Crystal  Symmetry  Theory  Result  experiment
CaCrFMgO4  C2/c, monoclinic  r2SCAN+U shifted to the HSE06 gap  index of refraction at 589 nm for light polarized perpendicular to the ab-plane 1.89; na(589 nm) 1.93; nb(589 nm) 1.96  -
AlCuP2S6  R3, rhombohedral  r2SCAN+rVV10 shifted to the HSE06 gap  no(589 nm) 2.80; c-axis refractive index at 589 nm 2.28  -
Cl7Cs3Hg2  I4/mmm, tetragonal  r2SCAN+rVV10 shifted to the HSE06 gap  no(589 nm) 1.95; c-axis refractive index at 589 nm 1.94  -
H2PaSb  R-3m, rhombohedral  r2SCAN shifted to the HSE06 gap  no(589 nm) 3.50; c-axis refractive index at 589 nm 3.92  -
Er2K3Se6Y  C2/m, monoclinic  r2SCAN+rVV10 shifted to the HSE06 gap  index of refraction at 589 nm for light polarized perpendicular to the ab-plane 2.30; na(589 nm) 2.45; nb(589 nm) 2.45  -
CoCuF6Zn  C2/c, monoclinic  r2SCAN+U shifted to the HSE06 gap  refractive index at 589 nm at 12° to the c axis 1.58; nb(589 nm) 1.58; index of refraction at 589 nm along a principal axis tilted 13° from a 1.62  -
C16H16O5S  P-1, triclinic  r2SCAN+rVV10 shifted to the HSE06 gap  refractive index at 589 nm at 50° to the c axis 1.67; index of refraction at 589 nm along a principal axis tilted 25° from a 1.83; refractive index at 589 nm at 45° to the c axis 1.90  -
lead telluride  Cm, monoclinic  r2SCAN+rVV10 shifted to the HSE06 gap  index of refraction at 589 nm along a principal axis tilted 10° from a 5.49; nb(589 nm) 5.61; refractive index approximately perpendicular to (001) at a wavelength of 589 nm 5.90  PbTe (Fm-3m): refractive index = 5.5 (infrared)
PbS6Sr2U  R3, rhombohedral  r2SCAN+rVV10 shifted to the HSE06 gap  no(589 nm) 3.31; c-axis refractive index at 589 nm 3.30  -
C18H48GeSi4  R3  r2SCAN+rVV10 shifted to the HSE06 gap  no(589 nm) 1.70; c-axis refractive index at 589 nm 1.71  -
Al2Mg3Se6  R3, rhombohedral  r2SCAN+rVV10 shifted to the HSE06 gap  no(589 nm) 2.28; c-axis refractive index at 589 nm 2.29  -
Ba4Bi2PdSb2  C2/m, monoclinic  r2SCAN shifted to the HSE06 gap+SOC  index of refraction at 589 nm approximately perpendicular to the bc-plane 3.19; nb(589 nm) 3.74; refractive index at 589 nm at 5° to the c axis 4.02  -
Cr3Cs2F12Li  R-3m, rhombohedral  r2SCAN+U shifted to the HSE06 gap  no(589 nm) 1.52; c-axis refractive index at 589 nm 1.56  -
CuF7HfK  Cmcm, orthorhombic  r2SCAN shifted to the HSE06 gap  na(589 nm) 1.48; nb(589 nm) 1.52; c-axis refractive index at 589 nm 1.51  -
GeMg3Te4  I-42m, tetragonal  r2SCAN+rVV10 shifted to the HSE06 gap  no(589 nm) 3.22; c-axis refractive index at 589 nm 3.00  -
ordered GeTe0.8S0.2  Imm2, orthorhombic  r2SCAN+rVV10 shifted to the HSE06 gap  na(589 nm) 5.62; nb(589 nm) 3.86; c-axis refractive index at 589 nm 6.21  -